First-principles data

At the r2SCAN shifted to the HSE06 gap level, rhombohedral Ba2La2ZnW2O12 (space group R-3) shows a refractive index at 589 nm (across c) of 2.21 and a refractive index at 589 nm (along c) of 2.12.

At the r2SCAN level, orthorhombic CsCdHfF7 (space group Cmcm) shows an energy above hull of 0.0 meV/atom, a cohesive energy of 4.89 eV/atom, a density of 5.58 g/cm³ and a formation energy with spin-orbit coupling of -3.457 eV/atom.

At the r2SCAN+rVV10 level, the tetragonal Th2NiPtSn2(001) surface (space group P-4m2) (remark: about 0.3 eV more on a face of like energy) shows a surface semilocal ionisation energy of 4.06 eV and a surface semilocal electron affinity of 3.60 eV.

At the r2SCAN level, tetragonal MgW2Ir3 (space group P4/mmm) shows a states at Fermi level with spin-orbit coupling of 0.52 per eV per atom and a cohesive energy with spin-orbit coupling of 6.34 eV/atom.

According to r2SCAN, TmP (space group Fm-3m) has a plasma frequency of 2.05 eV, a rms Fermi velocity of 6.66 ×10⁵ m/s and a resistivity times mean free path of 79.8 ×10⁻¹⁶ Ω m².

At the r2SCAN+U+rVV10 level, triclinic VNICl3 (space group P-1) shows a volume of 25.8 Å³ per atom.

According to r2SCAN with HSE06 band edges, an Al substitutional on Sn in orthorhombic HfSnO4 (space group Cmmm) (under the most favorable growth conditions for the defect) has a formation energy with Fermi level at valence band top (charge +1) of 2.25 eV, a formation energy with Fermi level at valence band top (charge 0) of 2.21 eV and a formation energy with Fermi level at valence band top (charge -1) of 3.18 eV.

According to r2SCAN+rVV10, orthorhombic Na3BaSr2BiAs2 (space group Amm2) has an electrons per atom (filled shells, Ba 5p) of 6.0, a band centre from the valence band top (filled shells, Ba 5p) of -13.53 eV, an electrons per atom (filled shells, Bi 6s) of 1.8, a band centre from the valence band top (filled shells, Bi 6s) of -9.93 eV, an electrons per atom (filled shells, Bi 6p) of 4.8 and a band centre from the valence band top (filled shells, Bi 6p) of -1.35 eV.

According to r2SCAN+U, monoclinic MnOF (space group C2) has an energy of formation of -2.36 eV per atom.

At the AM05 level, trigonal Zr3TiSb2As2 (space group P3m1) shows a density of states within about 0.4 eV of the Fermi level of 0.381 states/eV per atom.

According to r2SCAN, triclinic barium pyrophosphate (Ba2P2O7) (space group P1) has an elastic constant (C44) of 32.7 GPa, an elastic constant (C55) of 21.7 GPa, an elastic constant (C66) of 41.8 GPa, an elastic constant (C14) of -2.4 GPa, an elastic constant (C15) of -7.9 GPa and an elastic constant (C16) of 4.1 GPa.

At the r2SCAN+rVV10 with HSE06 band edges level, Immm Rb2PtS2(011) on P21/c Ca3WO6(001) shows a valence offset (film less substrate) of 2.95 eV and a conduction offset (film less substrate) of 0.74 eV.

According to r2SCAN, Sn3Ge3SeS3Te2 (space group P1) (P1 order with 50% unlike pairs) (remark: doubtful: it includes the strain energy of another functional's geometry) has an energy relative to the Cm order of -0.662 meV/atom.

According to r2SCAN, trigonal Ba3Sr2Ca2In4 (space group P-3m1) has an energy of formation of -0.37 eV per atom.

According to r2SCAN+U, Ba2EuPuO6 (space group P21/c) has a computed least direct gap of 0.68 eV and a computed band gap with spin-orbit coupling of 0.57 eV.

At the r2SCAN level, baddeleyite-type tantalum oxynitride shows an electronic permittivity by r2SCAN of 7.90.